Computed values

Formula  Space group  Theory  Result
Ba2BiO3F  P4/nmm  DFT-r2SCAN  unit-cell volume (Z = 2) 283.7 Å³; volume per atom 20.26 Å³
AlAu7  P2/m  DFT-PBEsol  unit-cell volume 133.6 Å³; number of formula units Z 1
Fr3Sb2Cl9  P-6m2  r2SCAN+rVV10  unit-cell volume 495.6 Å³; number of atoms in the cell 14
PbSi3Ge4  R3m  DFT-r2SCAN  unit-cell volume (hexagonal axes, Z = 3) 566.6 Å³